| Crystal | Space group | Theory | Result |
|---|---|---|---|
| Cd₃SrRb₄F₁₂ | Im-3m | DFT (r2SCAN) | electric field gradient asymmetry η at the cadmium nucleus 0.00 |
| Ga₂Pt₂ThLi | P-3m1 | DFT (r2SCAN) | electric field gradient asymmetry η at the gallium nucleus 0.00; magnitude of the Ga quadrupole coupling constant 25.8 MHz; highest NQR transition frequency for Ga 12.9 MHz |
| IrLa₂Cl | R-3m | r2SCAN+rVV10 | electric field gradient asymmetry η at the lanthanum nucleus 0.00; EFG Vzz (Cl) -0.19 ×10²¹ V/m²; electric field gradient asymmetry η at the chlorine nucleus 0.00 |
| Zn₂Pt₉Ta | P4/mmm | DFT (r2SCAN) | electric field gradient asymmetry η at the tantalum nucleus 0.00; EFG Vzz (Zn) 0.45 ×10²¹ V/m²; electric field gradient asymmetry η at the zinc nucleus 0.00 |
| La₂SI₂ | R-3m | r2SCAN+rVV10 | electric field gradient asymmetry η at the iodine nucleus 0.00; magnitude of the I quadrupole coupling constant 52.1 MHz; highest NQR transition frequency for I 15.6 MHz |
| HfTiZn2 | P4/mmm | DFT (r2SCAN) | electric field gradient asymmetry η at the zinc nucleus 0.00; magnitude of the Zn quadrupole coupling constant 0.813 MHz; highest NQR transition frequency for Zn 0.244 MHz |
| IrAlSr₂O₆ | Fm-3m | DFT (r2SCAN) | electric field gradient asymmetry η at the oxygen nucleus 0.01; magnitude of the O quadrupole coupling constant 5.87 MHz; highest NQR transition frequency for O 1.76 MHz |